DFT results

| crystal | symmetry | theory | result |
|---|---|---|---|
| hafnium tin oxide HfSn₃O₈ | Pm | MS0 | volume of the unit cell 165.1 Å³; number of formula units Z 1 |
| Ta-Pt compound Ta₃Pt₄ | I4/mmm | DFT-PBEsol | volume of the unit cell 227.1 Å³; number of formula units Z 2; volume per atom 16.22 Å³ |